- ErPdPb [P-62m]: r²SCAN (remark: metallic, and in good metals electrons carry most of the heat) bulk over shear modulus 2.30, longitudinal sound speed 3.54 km/s, transverse sound speed 1.86 km/s, mean sound speed 2.08 km/s, Debye temperature 220 K, minimum lattice thermal conductivity 0.51 W/(m K)